compound	space group	functional	result
Ba4ZnScOsMoO12	P4/mmm	r²SCAN+U+rVV10	energy gain ΔE of the spin-spiral (SS) state vs. the lowest collinear state 0.0 meV per magnetic atom; share of the cost of twisting the spins removed by exchange frustration 25 %; canting angle from collinear alignment of the spin spiral's closest spins that rotate relative to each other 0.00 degrees; spin rotation per unit length along the spiral propagation direction 0 ° per nm
Cu7GaCr6O14	R-3	r²SCAN+U	energy gain ΔE of the spin-spiral (SS) state vs. the lowest collinear state 0.0 meV per magnetic atom; spin rotation per unit length along the spiral propagation direction 0 ° per nm; canting angle from collinear alignment of the spin spiral's closest spins that rotate relative to each other 0.00 degrees